DFT results

Q: What does r²SCAN give for PuScRb2O6 (Fm-3m)?
A: The formation energy is -2.66 eV/atom.

Q: What does AM05 give for Sn4CuAu2Co (P3m1) (remark: doubtful: it includes the strain energy of another functional's geometry)?
A: The formation energy is -0.15 eV/atom.

Task: estimate the r²SCAN result for La6Ge3S14 (P3).
Answer: formation energy -1.81 eV/atom

Task: estimate the r²SCAN result for RbDy2CuS4 (Cmcm).
Answer: formation energy -1.93 eV/atom